DFT results

rev-vdW-DF2 gives CO₂ (Fm3̄m) a unit cell volume of 89.96 Å³ and a number of atoms in the cell of 12. r2SCAN meta-GGA predicts that ZnBe₃Ni₄ (P4/mmm) has a unit cell volume of 75.12 Å³ and a number of formula units Z of 1. r2SCAN meta-GGA predicts that ZnNi₄Ca (Cmmm) has a unit cell volume (12 atoms) of 166.3 Å³. r2SCAN+rVV10 gives NbAg₃Se₃S (R3m) a unit cell volume (hexagonal axes, Z = 3) of 676.6 Å³ and a volume per atom of 28.19 Å³. GGA-PBEsol gives AgCuSr₂F₈ (Fmmm) a unit cell volume (Z = 4) of 705.6 Å³. r2SCAN meta-GGA predicts that Cu₃Cl₄ (I4̄2m) has a unit cell volume of 295.1 Å³ and a number of formula units Z of 2. r2SCAN meta-GGA gives Zn₃MgSTe₃ (Pm) a unit cell volume of 218.1 Å³ and a number of atoms in the cell of 8. HSEsol gives GaZnTi (P6₃/mmc) a unit cell volume of 88.35 Å³ and a number of formula units Z of 2. HSE06 hybrid DFT gives WZnSrO₅ (C2/c) a unit cell volume (Z = 4) of 438.9 Å³ and a volume per atom of 13.72 Å³. r2SCAN meta-GGA gives SnTiGeSiO₈ (P1) a unit cell volume (Z = 1) of 219.6 Å³. PET-MAD-S 1.6+D3(BJ) (machine-learned potential) predicts that SbSe2 (C2/m) has a unit cell volume (12 atoms) of 336.3 Å³ and a volume per atom of 28.02 Å³. GGA-PBEsol gives NiRu₃ (Pmm2) a unit cell volume of 50.74 Å³ and a number of atoms in the cell of 4. GGA-PBEsol gives Pb₄TeS₃ (Pm3̄m) a unit cell volume of 221.6 Å³ and a number of formula units Z of 1. GGA-PBEsol gives BeCuN (P2₁/c) a unit cell volume of 119.2 Å³, a number of atoms in the cell of 12 and a volume per atom of 9.930 Å³. r2SCAN meta-GGA gives Fe₂CuAgTe₄ (Pm) a unit cell volume of 222.6 Å³, a number of formula units Z of 1 and a volume per atom of 27.83 Å³. GGA-PBEsol gives In3Ga2AlAsN5 (P3m1) a unit cell volume of 359.4 Å³ and a number of formula units Z of 2. MACE-MPA-0 (machine-learned potential) predicts that ZrSrO₃ (Imma) has a unit cell volume of 288.4 Å³ and a number of formula units Z of 4. GGA-PBEsol gives AgIn26As26I (R3m) a unit cell volume (hexagonal axes) of 4607 Å³, a number of formula units Z of 3 and a volume per atom of 28.44 Å³. GGA-PBEsol gives Ca2CuO3 (Immm) a unit cell volume (Z = 2) of 146.5 Å³. r2SCAN meta-GGA predicts that Al2MoNi (Cmmm) has a unit cell volume (8 atoms) of 107.3 Å³. GGA-PBEsol predicts that Zn₂CuRu (Fm3̄m) has a unit cell volume of 203.7 Å³ and a number of formula units Z of 4. rev-vdW-DF2 predicts that SnZnO2 (P4/nmm) has a unit cell volume of 136.7 Å³, a number of atoms in the cell of 8 and a volume per atom of 17.09 Å³. GGA-PBEsol gives CuFeTi₂ (P4/mmm) a unit cell volume (Z = 1) of 52.79 Å³. r2SCAN meta-GGA predicts that scheelite-type SrMoO4 (I41/a) has a unit cell volume (24 atoms) of 350.9 Å³.